Computed values

1. triclinic tungsten(VI) oxide (001) (space group P-1, #2): r2SCAN meta-GGA surface energy 0.5 J/m2
2. Ba2NdAlO5 (100) (space group P2_1, #4): r²SCAN+rVV10 surface energy 1.1 J/m2
3. VMoP2 (10-10) (space group P-3m1, #164), 8.1 Å film: vdW-DF3-opt1 (remark: doubtful: it includes the strain energy of another functional's geometry) surface energy 2.0 J/m2
4. ZrCuSiP (113) (space group P4/nmm, #129): r2SCAN meta-GGA surface energy 1.7 J/m2
5. Rb2Te5 (space group C2/m), (110) surface, 13.5 Å film: optB88-vdW (remark: doubtful: it includes the strain energy of another functional's geometry) surface energy 0.2 J/m2
6. AgCuHgSiS4 (space group I-4), (110) surface: r²SCAN+rVV10 surface energy 0.6 J/m2
7. TlIn2S4 (311) (space group Fd-3m, #227): r2SCAN meta-GGA surface energy 0.2 J/m2
8. Sr3IrN3 (0001) (space group P6_3/m, #176), 7.9 Å film: SG4 (remark: doubtful: it includes the strain energy of another functional's geometry) surface energy 0.7 J/m2
9. CdTiSnSe4Br2 (10-16) (space group P3m1, #156): r²SCAN+rVV10 surface energy 0.3 J/m2
10. LiSnAs (space group R-3m), (10-11) surface, 10.8 Å film: PET-OMat-S (machine-learned potential) surface energy 0.3 J/m2
11. In31OsTe16S32 (20-1) (space group Cm, #8): r²SCAN+rVV10 surface energy 0.6 J/m2
12. CaSc4Zn5 (101) (space group P4/mmm, #123), 13.2 Å film: r2SCAN meta-GGA surface energy 1.5 J/m2
13. Cs4RbSiBiAs2 (001) (space group P2_1/m, #11): r2SCAN meta-GGA surface energy 0.2 J/m2
14. ordered Sc0.8Ga0.2N (001) (space group Immm, #71), 7.8 Å film: GGA-PBEsol surface energy 3.1 J/m2
15. Mn2Ir3Al3 (001) (space group P4/mmm, #123): r2SCAN meta-GGA surface energy 1.8 J/m2
16. NbV3O10 (001) (space group P-4m2, #115), top layer 2 O, then 3 O: r²SCAN+rVV10 surface energy 0.2 J/m2
17. ZnHfN2 (101) (space group I4_1/amd, #141), top layer ZnN, then HfN: r2SCAN meta-GGA surface energy 1.2 J/m2
18. magnesium selenite (100) (space group Pnma, #62), 11.8 Å film: GGA-PBEsol surface energy 0.6 J/m2
19. BaMnSe2 (201) (space group Pnma, #62): r²SCAN+rVV10 surface energy 0.6 J/m2
20. ordered CdSe1.5S0.5 (201) (space group Pc, #7): r²SCAN+rVV10 surface energy 0.6 J/m2
21. HfCo15Ga16 (space group Fm-3m), (110) surface: r2SCAN meta-GGA surface energy 1.5 J/m2
22. B20-type manganese monogermanide (210): r2SCAN meta-GGA surface energy 1.0 J/m2
23. KNa2VO4 (100) (space group I-42m, #121), 11.5 Å film: HSE06 hybrid DFT surface energy 0.5 J/m2
24. Ba2MgSi2O7 (space group C2/c), (001) surface, ending in O over Ba and SiO: r2SCAN meta-GGA surface energy 1.3 J/m2
25. ScTi2N2 (010) (space group C2/m, #12): r2SCAN meta-GGA surface energy 1.5 J/m2
26. Ti3FeN (110) (space group Cmcm, #63), 11.4 Å film: GGA-PBEsol surface energy 2.5 J/m2
27. CaSn2N2 (0001) (space group R-3m, #166): r²SCAN+rVV10 surface energy 0.2 J/m2
28. KNaGa2Bi2Sb6 (space group Pmn21), (010) surface: r²SCAN+rVV10 surface energy 0.6 J/m2
29. Rb2Cd2BrCl5 (011) (space group Pmc2_1, #26): r²SCAN+rVV10 surface energy 0.3 J/m2
30. La2CuGe6 (111) (space group Amm2, #38): r2SCAN meta-GGA surface energy 0.8 J/m2
31. RbCuMnSe2 (103) (space group I-4m2, #119): r2SCAN meta-GGA (remark: may be polar) surface energy 0.4 J/m2
32. CdBeS2 (100) (space group Pna2_1, #33): r2SCAN meta-GGA surface energy 0.5 J/m2